Ti2IrPdCu2Al2 (space group P-4m2) | r²SCAN | shear modulus: 52.1 GPa | Young's modulus: 142 GPa | Poisson ratio: 0.37 | density: 8.49 g/cm³ | hydrostatic bulk modulus: 176 GPa | universal anisotropy index: 3.5
BaNiSn2Ge (space group I4mm) | r²SCAN | shear modulus: 40.1 GPa | Young's modulus: 100 GPa | Poisson ratio: 0.25 | density: 7.09 g/cm³ | hydrostatic bulk modulus: 66.8 GPa | universal anisotropy index: 0.02
Ir4PdIn5 (space group P4/mmm) | r²SCAN | shear modulus: 66.5 GPa | Young's modulus: 178 GPa | Poisson ratio: 0.34 | density: 14.2 g/cm³ | hydrostatic bulk modulus: 182 GPa | universal anisotropy index: 0.60
Y4Ti3GeO14 (space group R-3m) | r²SCAN | shear modulus: 115 GPa | Young's modulus: 290 GPa | Poisson ratio: 0.27 | density: 5.20 g/cm³ | hydrostatic bulk modulus: 207 GPa | universal anisotropy index: 0.02
Pb2TiO(SeO3)2ClF (space group P21) | r²SCAN+rVV10 | shear modulus: 28 GPa | Young's modulus: 71 GPa
TiV4Mo3 (space group P4/mmm) | r²SCAN | shear modulus: 44.0 GPa | Young's modulus: 122 GPa | Poisson ratio: 0.39 | density: 7.71 g/cm³ | hydrostatic bulk modulus: 188 GPa | universal anisotropy index: 2.4
Rh3Zn2Ga (space group Cmmm) | r²SCAN | shear modulus: 92.4 GPa | Young's modulus: 241 GPa | Poisson ratio: 0.30 | density: 10.6 g/cm³ | hydrostatic bulk modulus: 203 GPa | universal anisotropy index: 0.25
VTcTe (space group F-43m) | r²SCAN+rVV10 | shear modulus: 45 GPa | Young's modulus: 123 GPa
ZrTiCu2Sn4 (space group P4mm) | r²SCAN | shear modulus: 42.3 GPa | Young's modulus: 111 GPa | Poisson ratio: 0.31 | density: 7.95 g/cm³ | hydrostatic bulk modulus: 99.8 GPa | universal anisotropy index: 0.22
Pd5CuAu4 (space group P4/mmm) | r²SCAN | shear modulus: 42.7 GPa | Young's modulus: 118 GPa | Poisson ratio: 0.38 | density: 14.7 g/cm³ | hydrostatic bulk modulus: 171 GPa | universal anisotropy index: 1.7
Hg2Ni2OF6 (space group Fd-3m) | r²SCAN+U | shear modulus: 33.7 GPa | Young's modulus: 92.3 GPa | Poisson ratio: 0.37 | density: 7.74 g/cm³ | hydrostatic bulk modulus: 118 GPa | universal anisotropy index: 0.01
TiNbAl2 (space group P4/mmm) | r²SCAN | shear modulus: 71.7 GPa | Young's modulus: 184 GPa | Poisson ratio: 0.28 | density: 4.97 g/cm³ | hydrostatic bulk modulus: 138 GPa | universal anisotropy index: 2.8